Calculated properties

| Crystal | Space group | Functional | Result |
|---|---|---|---|
| Ti3CoSi3Ge | Pm | DFT-PBE | conventional cell volume 116.0 Å³; number of atoms in the cell 8 |
| TiMo3CN | Imm2 | MACE-MPA-0 (machine-learned potential) | conventional cell volume (12 atoms) 147.8 Å³ |
| LaBi3 | I4/mmm | SevenNet-l3i5 (machine-learned potential) | conventional cell volume 254.1 Å³; number of formula units Z 2 |
| high-temperature clinoenstatite (magnesium metasilicate) | - | rigid-ion Morse (force field) | conventional cell volume (40 atoms) 441.6 Å³ |
| AlS (aluminium monosulfide) | R-3m | rev-vdW-DF2 | conventional cell volume (hexagonal axes, 12 atoms) 263.5 Å³ |
| trirutile LiNbWO6 | - | DFT-r2SCAN | conventional cell volume (18 atoms) 203.4 Å³ |
| L12 PtAu3 | - | DFT-PBEsol | conventional cell volume (Z = 1) 65.80 Å³ |
| YSc3InN5 | I4mm | DFT-PBEsol | conventional cell volume 242.9 Å³; number of formula units Z 2 |
| Ho5Ru19P12 | P-62m | DFT-r2SCAN | conventional cell volume 528.8 Å³; number of formula units Z 1 |
| Y3LuO6 | R3 | DFT-PBE | conventional cell volume (hexagonal axes) 434.8 Å³; number of formula units Z 3 |
| TiSiC2 | R3m | PET-MAD-S 1.6+D3(BJ) (machine-learned potential) | conventional cell volume (hexagonal axes) 138.4 Å³; number of atoms in the cell 12 |
| BaMg6Hg4 | P-6m2 | DFT-r2SCAN | conventional cell volume (Z = 1) 262.0 Å³ |
| Mg2Ti3O8 | P63mc | DFT-HSE06 | conventional cell volume (Z = 2) 282.1 Å³ |
| CdHgS2 | P-4m2 | DFT-PBE | conventional cell volume 106.2 Å³; number of formula units Z 1; volume per atom 26.54 Å³ |
| ordered Zr0.5Hf0.5O2 | R-3m | DFT-PBEsol | conventional cell volume (hexagonal axes) 193.2 Å³; number of atoms in the cell 18 |
| MnSc2S2Se2 | P1 | SevenNet-l3i5 (machine-learned potential) | conventional cell volume 195.1 Å³; number of formula units Z 1; volume per atom 27.88 Å³ |
| KMoSn3 | Pm-3m | DFT-r2SCAN | conventional cell volume (Z = 1) 148.9 Å³ |
| W4S3Se2Te3 | Pm | rev-vdW-DF2 | conventional cell volume 274.0 Å³; number of atoms in the cell 12 |
| Ca2PdAu | Fm-3m | DFT (LDA) | conventional cell volume (16 atoms) 332.1 Å³ |
| Cu3PSe3S | Cm | DFT-r2SCAN | conventional cell volume (Z = 2) 313.0 Å³; volume per atom 19.56 Å³ |
| CaLaScO4 | I4mm | SevenNet-l3i5 (machine-learned potential) | conventional cell volume (14 atoms) 213.7 Å³ |
| ZrRuIrAl | F-43m | SG4 | conventional cell volume 244.2 Å³; number of atoms in the cell 16; volume per atom 15.26 Å³ |
| Sc3HfZn4 | P4/mmm | BLYP | conventional cell volume (8 atoms) 154.2 Å³ |
| BaCuCoF6 | C2 | DFT-PBEsol | conventional cell volume 276.4 Å³; number of formula units Z 2 |